{"formula": "CoSnF6", "sg": "#148", "case": "at 600 K", "xc": "r²SCAN+U", "lattice thermal conductivity κL of an individual 100 nm crystallite along the a axis [W/(m K)]": 2.2, "b-axis κph within one 100 nm crystallite [W/(m K)]": 2.2, "c-axis κph within one 100 nm crystallite [W/(m K)]": 2.8}
{"formula": "HgZn2S3", "sg": "Fdd2", "case": "(132) surface, ending in HgZn2S3 over HgZn2S3, from the bulk band edges", "xc": "r²SCAN", "conduction band minimum below the vacuum level [eV]": 4.7}
{"formula": "NaSr3TaO6", "sg": "#167", "case": "at 300 K", "xc": "r²SCAN", "median free path of the heat carriers [nm]": 33, "median group velocity of heat-carrying phonons [km s⁻¹]": 2.9, "median relaxation time of heat-carrying phonons [ps]": 9.4}
{"formula": "orthorhombic silicon diselenide", "case": "P_Si, in the growth that favours it most", "xc": "r²SCAN+rVV10 with HSE06 band edges", "energy of defect formation with the Fermi level at the gap centre [eV]": 0.90}
{"formula": "URhIn", "sg": "#189", "xc": "r²SCAN", "Fermi-level DOS projected onto U 6d orbitals (per eV per U atom)": 0.48, "Fermi-level DOS projected onto U 5f orbitals (per eV per U atom)": 1.69, "Fermi-level DOS projected onto Rh 4d orbitals (per eV per Rh atom)": 0.27, "Fermi-level DOS projected onto In 5s orbitals (per eV per In atom)": 0.027, "Fermi-level DOS projected onto In 5p orbitals (per eV per In atom)": 0.39}
{"formula": "Li2MgAs2", "sg": "#127", "xc": "r²SCAN+rVV10", "mass density [g/cm³]": 3.32, "E_compound − E_competing phases [meV atom⁻¹]": 177, "cohesive energy per atom [eV per atom]": 2.82, "density of states at the Fermi level [per eV per atom]": 0.14}
{"formula": "ordered BeSn0.5Ge0.5P2", "sg": "#82", "case": "(001) surface plane", "xc": "r²SCAN+rVV10", "remark": "may be polar", "surface energy per unit area [J/m^2]": 1.3}
{"formula": "In2BiAs", "sg": "I-42d", "xc": "GGA-PBEsol", "calculated E_gap [eV]": 0.0}
{"formula": "MgTiPd4", "sg": "#65", "xc": "HSE12", "remark": "without LO-TO splitting", "top zone-centre optical mode [cm^-1]": 320}
{"formula": "Mg2CdAs2", "sg": "#43", "case": "start: r²SCAN", "xc": "G0W0@r²SCAN", "lowest direct QP gap from one-shot GW starting from r2SCAN [eV]": 1.47, "ΔEg (direct minus fundamental, G0W0 from r²SCAN) [eV]": 0.00}
{"formula": "Ba2PbSnO6", "sg": "C2/m", "xc": "GGA-PBEsol", "average volume per atom [A^3/atom]": 15}
{"formula": "Ag4HgGe2S7", "sg": "Cc", "case": "Ge on Hg's site", "xc": "HSE", "remark": "further charges may be stable", "(0/+2) CTL above the VBM [eV]": 0.66, "(0/+2) CTL below the CBM [eV]": 0.96}